compound	space group	method	total spin moment [μB per formula unit]
YMg14Ti	Pm	r2SCAN	0.00